Computed values

crystal & symmetry & system & functional & remark & result \\
\hline
Ca$_{2}$ZnAsP & P2$_{1}$/m & - & DFT (r2SCAN) & - & effective electron mass in the b direction 0.19 m_e; effective mass of electrons along the crystallographic c axis 0.33 m_e; effective mass of electrons normal to the (100) plane 2.6 m_e \\
NaTlUCl$_{6}$ & P$\bar{3}$1c & - & r²SCAN+U & - & energy above the convex hull 3 meV/atom; calculated density 3.80 g/cm3 \\
K3PbCe3S8 & R-3m & - & r²SCAN+rVV10 & - & absolute local spin moment on Ce including SOC 0.37 μ_B; net spin magnetic moment including spin–orbit interaction 0.95 μB per formula unit \\
TiAl$_{12}$ (4$\bar{3}$$\bar{1}$1) & R$\bar{3}$ & - & RPBE & - & nitrogen adsorption energy calculated with the RPBE functional -1.17 eV \\
Ba3AgUS6 & R-3c & (01-12) surface, ending in half a plane of BaAg over S, from the bulk band edges & hybrid DFT (HSE06) & - & surface ionization energy 4.20 eV \\
Zr$_{2}$Te$_{4}$O$_{11}$Cl$_{2}$ & P$\bar{1}$ & - & r²SCAN+rVV10 & - & theoretical monolayer band gap 4.06 eV; theoretical minimum direct band gap of the monolayer 4.07 eV; theoretical E$_{g}$ (monolayer, with SOC) 4.01 eV \\
BaLaNiS₃ & Cmcm, orthorhombic & - & r²SCAN+rVV10 & - & shear modulus of elasticity 23.3 GPa; modulus of elasticity in tension 61.0 GPa; Poisson ratio 0.31; calculated density 4.87 g/cm3; modulus of hydrostatic compression 51.4 GPa; Ranganathan–Ostoja-Starzewski anisotropy index 3.5 \\
BaNp6F25 & R-3m & - & r²SCAN+U & - & absolute local spin moment on Np including SOC 2.64 μ_B; net spin magnetic moment including spin–orbit interaction 18.17 μB per formula unit \\
Ag$_{6}$AlSb & P4/mmm & - & DFT (r2SCAN) & - & number of electrons in occupied 4d states per Ag atom 9.8; barycentre of the filled part of the Ag 4d band referenced to the Fermi energy -5.07 eV; number of electrons in occupied 3p states per Al atom 2.5; barycentre of the filled part of the Al 3p band referenced to the Fermi energy -3.53 eV; number of electrons in occupied 5s states per Sb atom 1.8; barycentre of the filled part of the Sb 5s band referenced to the Fermi energy -9.41 eV \\
tin(IV) sulfite & P2$_{1}$/c & $\mathrm{Ga_{Sn}}$ & r²SCAN with HSE06 band edges & further charges may be stable & number of unpaired electrons in the 0 charge state 1; number of unpaired electrons in the -1 charge state 0.00 \\
Ba2Cd2Au4ZnAg & C222 & - & DFT (r2SCAN) & - & average volume per atom 24.7 Å3/atom \\
SnNbMoO6 & P42nm & - & r²SCAN+U & - & elastic stiffness constant C$_{11}$ 259 GPa; elastic stiffness constant C$_{12}$ 194 GPa; elastic stiffness constant C$_{13}$ 155 GPa; elastic stiffness constant C$_{33}$ 427 GPa; elastic stiffness constant C$_{44}$ 82.8 GPa; elastic stiffness constant C$_{66}$ 207 GPa \\
ZrV2Te6 & C2/m & - & r²SCAN+rVV10 & - & ρλ figure of merit along the worst transport axis 58.5 ×10⁻¹⁶ Ω m²; current spin polarization -46 % \\
Ca$_{2}$ZnHgAs$_{2}$ & Cm & - & DFT (r2SCAN) & - & calculated density 5.667 g/cm3; average nearest-neighbor distance ⟨d$_{NN}$⟩ 2.717 Å; mean interatomic distance between zinc and its 4 nearest neighbouring atoms 2.600 Å; mean interatomic distance between mercury and its 4 nearest neighbouring atoms 2.799 Å \\
ordered Fe$_{5}$Si$_{0.5}$Ge$_{0.5}$ & C2/m & - & DFT (LDA) & - & average DOS within approximately ±0.4 eV of the Fermi level 1.009 states/eV per atom; spin polarisation in the vicinity of the Fermi level 9.11 %; largest local magnetic moment (spin contribution) 2.297 μ_B \\
Mn$_{8}$Co$_{16}$Si$_{7}$As & Fm$\bar{3}$m & - & DFT (r2SCAN) & - & shear modulus of elasticity 123 GPa; modulus of elasticity in tension 313 GPa \\
La3Zn2Ga & P4/mmm & - & DFT (r2SCAN) & - & average DOS within approximately ±0.2 eV of the Fermi level 1.030 states/eV per atom; Drude plasma energy ħω_p averaged over directions 3.988 eV; unscreened plasma energy in the basal plane 3.906 eV; c-axis unscreened plasma energy 4.149 eV; orientationally averaged ρλ figure of merit 13.32 10⁻¹⁶ Ω m²; in-plane ρλ product 13.29 10⁻¹⁶ Ω m² \\
CsRb2Mn3Cl9 & R-3m & - & r²SCAN+U+rVV10 shifted to the HSE06 gap & - & real part of the refractive index at 589 nm with the electric field perpendicular to c 1.76; index of refraction along c at a wavelength of 589 nm 1.77 \\
a-Se$_{81}$Ge$_{11}$Ga$_{8}$ & - & - & r²SCAN+rVV10 & a learned potential made the glass; its conductivities tend to be high & minimum thermal conductivity at 300 K (Cahill-Pohl model) 0.26 W/(m K); κ$_{min}$ (Cahill-Pohl, high-T limit) 0.26 W/(m K); compressional wave velocity 2.16 km s⁻¹; shear wave speed 1.20 km s⁻¹ \\
Ca$_{3}$Rh$_{6}$Si$_{5}$ & Pmmn & - & DFT (r2SCAN) & - & Ca 3d partial density of states at the Fermi level per eV per Ca atom 0.24; Rh 4d partial density of states at the Fermi level per eV per Rh atom 0.28; Si 3p partial density of states at the Fermi level per eV per Si atom 0.31 \\
Cs$_{5}$HgBi$_{2}$ & C2/c & - & r²SCAN+rVV10 & - & average atomic basin volume of cesium from Bader analysis 45.8 Å3; average atomic basin volume of mercury from Bader analysis 42.8 Å3; average atomic basin volume of bismuth from Bader analysis 68.6 Å3 \\
Mo$_{2}$TiC$_{3}$ & I4/mmm & - & DFT-PBEsol & - & second-order elastic constant C$_{33}$ 730.8 GPa; second-order elastic constant C$_{44}$ 145.6 GPa; ν$_{VRH}$ 0.248; longitudinal wave speed c$_{L}$ in a polycrystal 8.806 km s⁻¹; transverse wave speed c$_{T}$ in a polycrystalline solid 5.098 km s⁻¹; elastic Debye temperature θ$_{D}$ 780.7 K \\
K$_{3}$Mn$_{2}$F$_{7}$ & I4/mmm & - & r²SCAN+U & - & rate of change of the band gap with pressure 8.3 meV/GPa; theoretical dE_g/d ln V -0.46 eV; theoretical hydrostatic deformation potential of the lowest direct gap (dE/d ln V) -0.47 eV; fractional change in magnetic moment per fractional change in volume 0.06; modulus of hydrostatic compression 55.0 GPa \\
ZrTiPd & I4mm & $\mathrm{Sc_{Ti}}$, 1/9 substitution & DFT-PBEsol & - & substitution energy -0.09 eV \\